Calculated properties

HSE06 predicts that the P-Cd pair (P_In–Cd_In) in InP has a charge-state transition level (0/+) referenced to the VBM of 1.22 eV, a charge-state transition level (0/+) under the CBM of 0.13 eV, a charge-state transition level (−/0) referenced to the VBM of 1.31 eV and a charge-state transition level (−/0) under the CBM of 0.05 eV. DD-RSH-CAM gives a Se self-interstitial in monoclinic Sr4SeS3 (space group C2/m) a charge-state transition level (+/2+) referenced to the VBM of 0.73 eV, a charge-state transition level (+/2+) under the CBM of 3.32 eV, a charge-state transition level (0/+) referenced to the VBM of 0.75 eV and a charge-state transition level (0/+) under the CBM of 3.29 eV. r2SCAN with HSE06 band edges predicts that interstitial Ge in alpha-Ga4GeO8 (space group C2/m) (remark: further charges may be stable) has a charge-state transition level (2+/4+) referenced to the VBM of 2.28 eV, a charge-state transition level (2+/4+) under the CBM of 1.97 eV, a charge-state transition level (0/2+) referenced to the VBM of 3.84 eV and a charge-state transition level (0/2+) under the CBM of 0.41 eV. HSE06 predicts that a C substitutional on O in triclinic Ca4P6O19 (space group P-1) (site multiplicity 2, Wyckoff letter i, coordinates 0.39, 0.73, 0.72) has a charge-state transition level (2−/−) referenced to the VBM of 4.43 eV and a charge-state transition level (2−/−) under the CBM of 3.01 eV. HSE06 predicts that N on Al's site in ScAl3N4 (space group Cm) (site 2a at 0.49 0 0.49) has a charge-state transition level (0/2+) referenced to the VBM of 1.71 eV, a charge-state transition level (0/2+) under the CBM of 3.32 eV, a charge-state transition level (−/0) referenced to the VBM of 2.84 eV, a charge-state transition level (−/0) under the CBM of 2.19 eV, a charge-state transition level (4−/3−) referenced to the VBM of 4.56 eV and a charge-state transition level (4−/3−) under the CBM of 0.47 eV. r2SCAN with HSE06 band edges gives a Ni substitutional on In in monoclinic InSbO4 (space group P21/c) a charge-state transition level (0/+) referenced to the VBM of 0.96 eV, a charge-state transition level (0/+) under the CBM of 1.77 eV, a charge-state transition level (−/0) referenced to the VBM of 1.80 eV and a charge-state transition level (−/0) under the CBM of 0.93 eV. r2SCAN predicts that the vacancy-W pair (V_O–W_Hf) in m-HfO2 (remark: some electrons of W_Hf–v_O(-3) may be the host's own) has a charge-state transition level (3−/2−) referenced to the VBM of 4.15 eV. HSE06 predicts that the O vacancy in M'-type LuTaO4 (Wyckoff site 4g, x = 0.27, y = 0.43, z = -0.0) (remark: further charges may be stable) has a charge-state transition level (0/2+) referenced to the VBM of 3.83 eV, a charge-state transition level (0/2+) under the CBM of 1.93 eV, a charge-state transition level (−/0) referenced to the VBM of 5.03 eV, a charge-state transition level (−/0) under the CBM of 0.73 eV, a charge-state transition level (2−/−) referenced to the VBM of 5.29 eV and a charge-state transition level (2−/−) under the CBM of 0.46 eV. r2SCAN with HSE06 band edges gives an Al-on-Si antisite defect in tetragonal MgAl2SiN4 (space group I-42m) (remark: further charges may be stable) a charge-state transition level (−/0) referenced to the VBM of 1.24 eV and a charge-state transition level (−/0) under the CBM of 3.24 eV. r2SCAN with HSE06 band edges gives Cd on N's site in CdCN2 (space group R-3m) (remark: further charges may be stable) a charge-state transition level (3−/−) referenced to the VBM of 3.58 eV and a charge-state transition level (3−/−) under the CBM of 0.05 eV. r2SCAN with HSE06 band edges predicts that Sc vacancy in ScAlN2 (space group Pmc21) has a charge-state transition level (2+/3+) referenced to the VBM of 0.86 eV, a charge-state transition level (2+/3+) under the CBM of 3.36 eV, a charge-state transition level (2−/−) referenced to the VBM of 1.65 eV, a charge-state transition level (2−/−) under the CBM of 2.57 eV, a charge-state transition level (3−/2−) referenced to the VBM of 2.07 eV and a charge-state transition level (3−/2−) under the CBM of 2.16 eV. r2SCAN with HSE06 band edges gives the Ge vacancy in γ-Ge3N4 (space group Fd-3m) (on the 16d position, fractional coordinates 0.5, 0.5, 0.5) a charge-state transition level (0/+) referenced to the VBM of 1.43 eV and a charge-state transition level (0/+) under the CBM of 2.01 eV. r2SCAN+rVV10 with HSE06 band edges predicts that the Mg vacancy in tetragonal MgCdTe2 (space group P-4m2) (remark: further charges may be stable) has a charge-state transition level (2−/−) referenced to the VBM of 1.17 eV and a charge-state transition level (2−/−) under the CBM of 1.20 eV. r2SCAN predicts that Cl on O's site in amorphous ZnSnO3 (mean over sites) (remark: the same calculation in HSE06 failed its lab check; a learned potential made the glass; only 2 of 6 sites gave a value) has a charge-state transition level (0/+) referenced to the VBM of 1.96 eV and a charge-state transition level (−/0) referenced to the VBM of 1.30 eV. r2SCAN with HSE06 band edges gives a Si substitutional on Ga in tetragonal CuGa2AsS2 (space group I-4m2) a charge-state transition level (0/+) referenced to the VBM of 1.09 eV and a charge-state transition level (0/+) under the CBM of 0.08 eV. HSE06 predicts that the As vacancy in rhombohedral CdAlAsSe (space group R3m) (remark: further charges may be stable) has a charge-state transition level (2−/−) referenced to the VBM of 1.82 eV and a charge-state transition level (2−/−) under the CBM of 0.19 eV.